Simulation summary

HfAu4 (I4/m), element: Au by PBEsol, harmonic -> upper bound over lower bound of the lowest phononic bandgap from DFT-PBEsol (taken as 1 without a gap) 1, zero-point vibrational energy calculated with PBEsol 18.8 meV atom⁻¹, vibrational contribution to the entropy at T = 298 K from DFT-PBEsol 223.0 J/(mol K), PBEsol gold phonon band center 97 1/cm, average force constant of the Au atoms from DFT-PBEsol 121 N/m, one-dimensional root mean square displacement of gold atoms at 0 K (PBEsol) 0.0318 angstrom
HfCu2Si2 (I4/mmm, no. 139) by r2SCAN, harmonic -> ratio of the frequencies just above and just below the lowest phonon gap in r2SCAN (1 for a gapless spectrum) 1.47, zero-point energy (ZPE) calculated with r2SCAN 42.3 meV atom⁻¹, lattice vibrational entropy (r2SCAN, T = 298 K) 142.0 J/(mol K)
CsCl-type LiAg (Pm-3m, no. 221) by PET-OMAD-S (machine-learned potential) -> average linear CTE at room temperature 34.06 10⁻⁶/K, Grüneisen parameter at room temperature 1.992, C_p at room temperature 47.16 J/(mol K), S_298.15 67.10 J/(mol K)
cubic barium fluoride (BaF2) (Fm-3m, no. 225) by PBEsol -> softest optical mode frequency at q = 0 (negative if unstable) 182.0 1/cm, average linear CTE at room temperature 18.15 10⁻⁶/K, Grüneisen parameter at room temperature 1.698, C_p at room temperature 71.67 J/(mol K), S_298.15 95.46 J/(mol K) [experimental value: Grüneisen parameter = 1.797 (fluorite, 298 K), heat capacity = 70.5 J/(mol K) (cubic, 274 K), standard entropy = 23.03 cal/(mol K) (298 K)]
cesium bromodiiodide (CsI2Br) (Pnma, no. 62) by a learned potential, harmonic, at constant volume, on a structure that the potential relaxed and DFT didn't -> harmonic phonon heat capacity at 298 K calculated with a machine-learned potential 98.4 J/(mol K)
LiTi2Al5 (P4/mmm, no. 123) by PBEsol, harmonic, at constant volume -> constant-volume heat capacity at 298 K (PBEsol, harmonic approximation) 171.2 J/(mol K)
K2NaP (Cmcm), element: Na by PBEsol, harmonic, at constant volume -> constant-volume heat capacity at 298 K (PBEsol, harmonic approximation) 96.4 J/(mol K)
rock-salt ZrC (Fm-3m) by PET-OMAD-S (machine-learned potential) -> average linear CTE at room temperature 4.437 10⁻⁶/K, Grüneisen parameter at room temperature 1.230, C_p at room temperature 38.24 J/(mol K), S_298.15 34.46 J/(mol K) [experimental value: linear thermal expansion coefficient = 7 10⁻⁶/K (mean value), heat capacity = 9.13 cal/(mol K) (298.15 K), standard entropy = 33.3 J/(mol K) (cubic, 298 K)]